formula & space group & functional & result \\
\hline
B11 ZrAg & P4/nmm & MEAM (force field) & cell volume V 79.86 Å³; number of atoms in the cell 4 \\
beryllium monosulfide & #164 & rev-vdW-DF2 & cell volume V 62.75 Å³; number of formula units Z 2 \\
Al1 As3 Ga1 Y1 & #20 & DFT-HSE06 & cell volume V 632.6 Å³; number of atoms in the cell 24 \\
Fe1 Ge1 Rh1 Ru1 & #216 & SevenNet-0 (machine-learned potential) & cell volume V (16 atoms) 219.9 Å³; volume per atom 13.75 Å³ \\
C14 W2Ni3Si & - & DFT-r2SCAN & cell volume V 144.2 Å³; number of atoms in the cell 12; volume per atom 12.02 Å³ \\
Ba4 Cd1 O5 & #87 & rSCAN & cell volume V 388.7 Å³; number of formula units Z 2 \\
Nb1 Ta7 & #123 & HISS & cell volume V 144.6 Å³; number of atoms in the cell 8; volume per atom 18.07 Å³ \\
Ag3 Al1 La2 & #69 & r2SCAN+rVV10 & cell volume V (Z = 8) 1146 Å³ \\
Al1 Sr5 & #123 & DFT-r2SCAN & cell volume V 282.8 Å³; number of formula units Z 1 \\
lanthanum oxytelluride & #139 & DFT-PBEsol & cell volume V 215.8 Å³; number of formula units Z 2; volume per atom 21.58 Å³ \\
F4 K2 O2 Te1 & #87 & DFT-r2SCAN & cell volume V (18 atoms) 304.7 Å³ \\
Al1 B7 N8 & #44 & rev-vdW-DF2 & cell volume V (Z = 2) 309.6 Å³; volume per atom 9.676 Å³ \\
Ti2TcAl & Pmma & DFT-r2SCAN & cell volume V (8 atoms) 123.4 Å³; volume per atom 15.43 Å³ \\
diiron trioxide & #167 & rigid-ion Morse (force field) & cell volume V (hexagonal axes) 285.1 Å³; number of formula units Z 6 \\
Al2 Ga1 P3 & #21 & PET-OMAD-S (machine-learned potential) & cell volume V 488.5 Å³; number of atoms in the cell 24 \\
Ni2 Ta1 & #69 & MACE-MPA-0 (machine-learned potential) & cell volume V (12 atoms) 160.6 Å³ \\
vanadium(II) sulfide & #109 & DFT-PBE & cell volume V (8 atoms) 105.9 Å³ \\
Ru1 S1 Zr6 & #2 & DFT-r2SCAN & cell volume V 168.5 Å³; number of formula units Z 1 \\
O4 Sb1 Ta1 & #14 & DFT-HSE06 & cell volume V (Z = 4) 347.0 Å³; volume per atom 14.46 Å³ \\
As4 Ca4 Hg1 Zn3 & #1 & DFT-r2SCAN & cell volume V (12 atoms) 281.5 Å³ \\
Ca1 Pb3 Te4 & #65 & r2SCAN+rVV10 & cell volume V (16 atoms) 540.6 Å³ \\
tantalum(IV) telluride & #160 & r2SCAN+D4 & cell volume V (hexagonal axes, 9 atoms) 252.2 Å³; volume per atom 28.02 Å³ \\
perovskite CaNiH3 & - & DFT-r2SCAN & cell volume V 42.85 Å³; number of formula units Z 1 \\
Br1 I1 Ti1 & #160 & HSE06+D3 & cell volume V (hexagonal axes, Z = 3) 256.8 Å³ \\